With GGA-PBEsol, we obtain for Zn2VO4 (space group Fd-3m) a net moment of 0.14 μB/atom. With r2SCAN+rVV10, we obtain for KAg2LaCl6 (space group R3) a hole mass (in the ab plane) of 1.7 m_e and a hole mass (along c) of 1.1 m_e. With HSE06, we obtain for Rb3Sr2SbO6 (space group C2/m) a computed least direct gap of 3.86 eV, a computed band gap with spin-orbit coupling of 3.86 eV and a computed least direct gap with spin-orbit coupling of 3.86 eV. Calculations on thallium on the sulfur site in rhombohedral NdTlS2 (space group R-3m, No. 166) (under the most favorable growth conditions for the defect) with r2SCAN+rVV10 with HSE06 band edges yield a formation energy with Fermi level at valence band top (charge -3) of 8.03 eV. Calculations on La3Rh4Al2 (space group C2/m) with r²SCAN yield a reflectance (450 nm) of 52 %, a reflectance (550 nm) of 53 %, a reflectance (633 nm) of 54 % and a reflectance (650 nm) of 54 %. Calculations on trigonal Sr2BaO3(10-10) (space group P-3m1, No. 164) (a half-occupied layer of BaO termination above SrO, from the bulk band edges) with r²SCAN yield a surface electron affinity of 0.60 eV. Calculations on rhombohedral SrB2PtO6 (space group R-3, No. 148) with GGA-PBEsol yield a mean electron mass of 2.53 m_e. Calculations on triclinic C2H8Br3CuNO (space group P-1, No. 2) with r2SCAN+rVV10 shifted to the HSE06 gap yield a computed onset above band gap of 0.01 eV, an onset of direct absorption at 10 per μm of 2.35 eV, a direct absorption at 589 nm of 0.00 per μm and an efficiency of an ideal solar cell 0.5 μm thick by direct absorption of 14.6 %.